DFT results

| Formula | Symmetry | Method | N(E<sub>F</sub>) [per eV per atom] |
|---|---|---|---|
| SnPu<sub>3</sub>Na<sub>3</sub>Se<sub>8</sub> | R-3m, No. 166 | r2SCAN+rVV10 | 0.43 |
| PdRuY<sub>2</sub>C | P4/mmm, No. 123 | r2SCAN | 0.51 |
| Sc<sub>2</sub>Gd<sub>2</sub>Ge<sub>2</sub>O | I4/mmm, No. 139 | r2SCAN | 0.27 |
| Li3Cu4NiO8 | C2/m | r2SCAN+U | 0.28 |
| Sr7Al10 | R-3m | r2SCAN | 0.32 |
| SnPtCe | P-62m, No. 189 | r2SCAN | 0.32 |
| C<sub>16</sub>H<sub>22</sub>Fe<sub>3</sub>N<sub>2</sub>O<sub>20</sub>P<sub>4</sub> | P-1, No. 2 | r2SCAN+rVV10 | 0.15 |
| Sr4RhZn3 | Pmm2 | r2SCAN | 0.60 |
| InPt<sub>3</sub>Sc<sub>2</sub> | P-3m1, No. 164 | r2SCAN | 0.46 |
| In<sub>5</sub>Ag<sub>2</sub>Sc<sub>4</sub> | P2/m, No. 10 | r2SCAN | 0.70 |
| BaLaRh2Sb2 | P-3m1 | r2SCAN+rVV10 | 0.76 |
| MoPd6Ag | P4/mmm | r2SCAN | 0.55 |
| Al<sub>5</sub>Co<sub>2</sub>Y | Immm, No. 71 | r2SCAN | 0.54 |
| Sn<sub>2</sub>Zn<sub>3</sub>PtNi | P6<sub>3</sub>/mmc, No. 194 | r2SCAN | 0.26 |
| W2MoCoB3 | Cmcm | r2SCAN | 0.42 |
| Sc<sub>5</sub>SiTe<sub>5</sub> | C2/m, No. 12 | r2SCAN+rVV10 | 0.27 |